Computed values

| Crystal | Space group | System | Method | Remark | Result |
|---|---|---|---|---|---|
| In2ZnTe3Se | P1 | point defect F_Te, Wyck. 1a, frac. coords. 0.64 0.14 0.26, most defect-favoring growth limit | r2SCAN+rVV10 with HSE06 band edges | - | formation energy with Fermi level at valence band top (charge +1) 0.57 eV; formation energy with Fermi level at valence band top (charge -1) 2.28 eV; formation energy with Fermi level at valence band top (charge -2) 4.39 eV; formation energy with Fermi level at valence band top (charge -3) 6.49 eV |
| Zn4Se3S | R3m | S on Zn's site, site 3a at 0 0 0, in the growth that favours it most | r2SCAN with HSE06 band edges | - | formation energy with Fermi level at valence band top (charge +2) 2.15 eV; formation energy with Fermi level at valence band top (charge +1) 2.14 eV; formation energy with Fermi level at valence band top (charge 0) 2.52 eV; formation energy with Fermi level at valence band top (charge -1) 4.24 eV; formation energy with Fermi level at valence band top (charge -2) 5.39 eV |
| Mg2B24C | P-4n2 | C vacancy, in the growth that favours it most | r2SCAN with HSE06 band edges | further charges may be stable | formation energy with Fermi level at valence band top (charge -4) 12.60 eV |
| WSr3N4 | Pmn21 | point defect V_W, under the most favorable growth conditions for the defect | r2SCAN with HSE06 band edges | - | formation energy with Fermi level at valence band top (charge +4) 1.15 eV; formation energy with Fermi level at valence band top (charge +3) 0.91 eV; formation energy with Fermi level at valence band top (charge +1) 2.71 eV; formation energy with Fermi level at valence band top (charge 0) 4.41 eV; formation energy with Fermi level at valence band top (charge -1) 6.79 eV |
| tetragonal perovskite strontium tin oxide | - | vanadium substitutional on tin, under the most favorable growth conditions for the defect | r2SCAN with HSE06 band edges | - | formation energy with Fermi level at valence band top (charge +1) -1.53 eV; formation energy with Fermi level at valence band top (charge 0) 1.00 eV; formation energy with Fermi level at valence band top (charge -1) 4.39 eV |
| brannerite-type ZnV2O6 | C2/m | V vacancy, in the growth that favours it most | r2SCAN with HSE06 band edges | further charges may be stable | formation energy with Fermi level at valence band top (charge +1) 4.39 eV; formation energy with Fermi level at valence band top (charge 0) 5.65 eV; formation energy with Fermi level at valence band top (charge -1) 7.10 eV; formation energy with Fermi level at valence band top (charge -2) 9.91 eV; formation energy with Fermi level at valence band top (charge -3) 12.91 eV; formation energy with Fermi level at valence band top (charge -4) 14.87 eV |
| IrP2 | P21/c | Se on P's site, site 4e at 0.34 0.62 0.13, in the growth that favours it most | r2SCAN with HSE06 band edges | further charges may be stable | formation energy with Fermi level at valence band top (charge +1) -0.11 eV; formation energy with Fermi level at valence band top (charge 0) 1.02 eV |
| tetragonal yttrium oxide fluoride | - | point defect C_O, under the most favorable growth conditions for the defect | r2SCAN with HSE06 band edges | - | formation energy with Fermi level at valence band top (charge +4) -7.84 eV; formation energy with Fermi level at valence band top (charge +3) -4.96 eV; formation energy with Fermi level at valence band top (charge +2) -2.41 eV; formation energy with Fermi level at valence band top (charge -1) 7.67 eV; formation energy with Fermi level at valence band top (charge -2) 11.67 eV |
| ZnYPO | R-3m | point defect H_i, under the most favorable growth conditions for the defect | r2SCAN with HSE06 band edges | - | formation energy with Fermi level at valence band top (charge +1) 1.32 eV; formation energy with Fermi level at valence band top (charge -1) 1.78 eV |
| 1T-ZrS2 | P-3m1 | Hf on Zr's site, in the growth that favours it most | r2SCAN+rVV10 with HSE06 band edges | - | formation energy with Fermi level at valence band top (charge 0) -0.03 eV |
| NbAu3Te4 | P-43m | point defect H_i, under the most favorable growth conditions for the defect | r2SCAN+rVV10 with HSE06 band edges | - | formation energy with Fermi level at valence band top (charge +1) 1.41 eV; formation energy with Fermi level at valence band top (charge 0) 1.88 eV; formation energy with Fermi level at valence band top (charge -1) 2.13 eV |
| lunar caustic | R3c | point defect Cd_Ag, atomic chemical potentials pinned by the products of host decomposition | r2SCAN with HSE06 band edges | further charges may be stable | formation energy with Fermi level at valence band top (charge +1) -0.76 eV |
| Mg5CdO6 | C2/m | Cl on O's site, site 8j at 0.24 0.18 0.24, in the growth that favours it most | r2SCAN with HSE06 band edges | - | formation energy with Fermi level at valence band top (charge +1) 0.62 eV; formation energy with Fermi level at valence band top (charge 0) 5.15 eV |
| MgSrB2O5 | P21/c | point defect V_B, 4e site at (0.18, 0.09, 0.43), most favorable growth conditions for the defect | r2SCAN with HSE06 band edges | - | formation energy with Fermi level at valence band top (charge +2) 1.81 eV; formation energy with Fermi level at valence band top (charge +1) 2.31 eV; formation energy with Fermi level at valence band top (charge 0) 4.05 eV; formation energy with Fermi level at valence band top (charge -1) 6.65 eV; formation energy with Fermi level at valence band top (charge -2) 10.35 eV; formation energy with Fermi level at valence band top (charge -3) 14.15 eV |
| Mo2Se3S | P3m1 | interstitial H, in the growth that favours it most | r2SCAN+rVV10 with HSE06 band edges | further charges may be stable | formation energy with Fermi level at valence band top (charge +1) 1.20 eV; formation energy with Fermi level at valence band top (charge -1) 3.31 eV |
| CdAg2SiSe2S2 | C2 | point defect F_Se, under the most favorable growth conditions for the defect | r2SCAN with HSE06 band edges | - | formation energy with Fermi level at valence band top (charge +1) 0.17 eV; formation energy with Fermi level at valence band top (charge 0) 1.61 eV; formation energy with Fermi level at valence band top (charge -1) 2.64 eV |
| ZnMgTe2 | P-4m2 | point defect Mg_Zn, under the most favorable growth conditions for the defect | r2SCAN+rVV10 with HSE06 band edges | - | formation energy with Fermi level at valence band top (charge 0) -0.05 eV |
| 4H-aluminium nitride | P63mc | point defect Ti_Al, Wyck. 2a, frac. coords. 0 0 0, most defect-favoring growth limit | r2SCAN with HSE06 band edges | - | formation energy with Fermi level at valence band top (charge +1) -1.69 eV; formation energy with Fermi level at valence band top (charge 0) 2.32 eV; formation energy with Fermi level at valence band top (charge -1) 7.31 eV; formation energy with Fermi level at valence band top (charge -2) 12.97 eV |
| zinc-blende BeS | F-43m | interstitial Li, in the growth that favours it most | r2SCAN with HSE06 band edges | - | formation energy with Fermi level at valence band top (charge +1) -0.95 eV; formation energy with Fermi level at valence band top (charge 0) 3.04 eV |
| ZnIn2SnP4 | I-42m | Mg on In's site, in the growth that favours it most | r2SCAN with HSE06 band edges | - | formation energy with Fermi level at valence band top (charge 0) 1.15 eV; formation energy with Fermi level at valence band top (charge -1) 1.19 eV |
| ThSrRb2S4 | P2/m | point defect Sr_Th, under the most favorable growth conditions for the defect | r2SCAN+rVV10 with HSE06 band edges | further charges may be stable | formation energy with Fermi level at valence band top (charge 0) 2.00 eV; formation energy with Fermi level at valence band top (charge -1) 2.25 eV; formation energy with Fermi level at valence band top (charge -2) 3.52 eV |
| Hg3CdS4 | I-42m | Ho on Hg's site, site 4d at 0 0.5 0.25, in the growth that favours it most | r2SCAN+rVV10 with HSE06 band edges | - | formation energy with Fermi level at valence band top (charge +1) -0.03 eV; formation energy with Fermi level at valence band top (charge 0) 0.79 eV |
| ZnMg3Te4 | P-43m | point defect Zn_Te, under the most favorable growth conditions for the defect | r2SCAN+rVV10 with HSE06 band edges | further charges may be stable | formation energy with Fermi level at valence band top (charge +2) 0.55 eV; formation energy with Fermi level at valence band top (charge +1) 1.83 eV; formation energy with Fermi level at valence band top (charge 0) 3.23 eV; formation energy with Fermi level at valence band top (charge -1) 5.50 eV; formation energy with Fermi level at valence band top (charge -2) 8.45 eV; formation energy with Fermi level at valence band top (charge -3) 12.13 eV |
| GeSe₂O₆ | No. 14 | Tb atom occupying a Ge lattice site, in the growth that favours it most | r2SCAN with HSE06 band edges | - | formation energy with Fermi level at valence band top (charge +3) 3.13 eV; formation energy with Fermi level at valence band top (charge +2) 2.79 eV; formation energy with Fermi level at valence band top (charge 0) 3.62 eV; formation energy with Fermi level at valence band top (charge -1) 4.94 eV |